With r2SCAN+rVV10, we obtain for amorphous tin gallium aluminum oxide (Ga/(Sn+Ga+Al) = 0.21, Al/(Sn+Ga+Al) = 0.19) (remark: a learned potential made the glass) an amorphous limit of thermal conductivity (Cahill–Pohl) at 300 K of 1.1 W/(m K), a Cahill-Pohl minimum thermal conductivity at high temperature of 1.2 W/(m K), a longitudinal sound velocity of 5.66 km/s and a transverse sound velocity of 2.95 km/s.
With r²SCAN, we obtain for monoclinic AlGeHf2 (space group P2_1/m) a stiffness matrix element C11 of 257 GPa, a stiffness matrix element C12 of 77.4 GPa, a stiffness matrix element C13 of 89.7 GPa, a stiffness matrix element C22 of 225 GPa, a stiffness matrix element C23 of 103 GPa and a stiffness matrix element C33 of 186 GPa.